r2SCAN+rVV10 gives Cs₂MgI₃Br in #71 a V/N of 42.0 Å^3/atom.
r2SCAN+rVV10 gives MnSeS in #160 a ΔHf of -0.73 eV/atom.
DFT (r2SCAN) gives Sr₄GaGe₃ in #25 a mean Bader charge on strontium atoms of 1.31 e, a mean Bader charge on gallium atoms of -1.11 e and a mean Bader charge on germanium atoms of -1.38 e.
r2SCAN+U gives Ba₉Ca₃La₄Fe₈O₃₀ in #1 (remark: the magnetic order is undecided) a net spin moment of 0.37 Bohr magnetons per atom.
DFT (r2SCAN) gives K3Gd(PO4)2 in P21/m a 3p orbital population per K atom (occupied states) of 6.0, a K 3p-band center vs. VBM (occupied states) of -11.45 eV, a 5d orbital population per Gd atom (occupied states) of 1.2, a Gd 5d-band center vs. VBM (occupied states) of -3.38 eV, a 4f orbital population per Gd atom (occupied states) of 7.1 and a Gd 4f-band center vs. VBM (occupied states) of -2.59 eV.
DFT (PBEsol) predicts that an arsenic-on-sulfur substitution (site 3 of 4) in Pb₇SnS₈ in #123 (1/16 substitution) (remark: doubtful) has a ΔE_sub of 1.57 eV.
DFT (r2SCAN) predicts that Rb₃Na₂CuF₉ in #164 has a magnetic moment at the Cu site of 1.13 μB.
DFT (PBEsol) gives the Cd₅S₄Se (100) surface in #82 (18.6 Å thick layer) a calculated bandgap of 0.71 eV.